Computed values

Formula	Space group	System	Method	Remark	Result
NbCrB4	P6/mmm	-	r2SCAN	-	states at the Fermi level 0.24 per eV per atom
MoAlO4	Cmmm	on the lattice of MoInO4	PBEsol	-	lowest optical phonon at the zone centre (negative if imaginary) -245.9 cm⁻¹
InAl11O17	P63/mmc	electrons	r²SCAN + spin-orbit coupling	-	highest power factor over relaxation time (300 K) 14 ×10¹⁰ W/(m K² s); highest power factor over relaxation time (600 K) 20 ×10¹⁰ W/(m K² s); highest power factor over relaxation time (900 K) 22 ×10¹⁰ W/(m K² s)
NbPtAl	F-43m	-	WC	doubtful: the gap is so narrow that the bands may be crossed or inverted	calculated smallest direct gap 0.103 eV
YPd6Au2	P42/mnm	-	r2SCAN	-	volume 16 Å³/atom
NaNd3GeS7	P63	-	r2SCAN	-	rms displacement at 298 K (S, c) 0.090 Å; rms displacement at 298 K (S, perpendicular to c) 0.089 Å
CaHf(SO4)3	R3c	-	r2SCAN	-	electron Frohlich coupling 8.00; hole Frohlich coupling 12.8; mean longitudinal polar phonon 67 meV
Ba2AgAu4Sn3	P-4m2	-	r2SCAN	-	states at the Fermi level per eV per atom of its element (Ba 5d) 0.49; states at the Fermi level per eV per atom of its element (Ag 4d) 0.037; states at the Fermi level per eV per atom of its element (Au 5d) 0.099; states at the Fermi level per eV per atom of its element (Sn 5s) 0.037; states at the Fermi level per eV per atom of its element (Sn 5p) 0.60